According to DFT-PBEsol, TiCo$_2$In [Fm$\bar{3}$m] has a ΔH$_f$ of -0.29 eV per atom.
According to DFT-PBEsol, PtNi$_6$Au [P4/mmm] (-2.25% biaxial strain in the (001) plane, other dimensions held) has a mean density of states in a window of roughly ±0.2 eV centred on E$_F$ of 1.552 states/eV per atom, a DOS spin polarization near E$_F$ of -68.50 %, a largest atomic spin magnetic moment of 0.574 μB and an average in-plane normal stress (+ tensile, − compressive) of -12.36 GPa.
At the DFT-r2SCAN level, La$_3$Pt$_4$Zn$_4$ [Immm] shows a shear modulus of 24.9 GPa, a tensile modulus of 69.1 GPa, a ν of 0.39, a volumetric mass density of 10.8 g/cm³, a bulk modulus of elasticity of 101 GPa and a universal anisotropy of 2.1.
At the r2SCAN+rVV10 level, Sn(100) on top of RbGeI$_3$(110) (remark: this method failed a lab check: work of separation) shows a separation work of 0.29 J/m^2.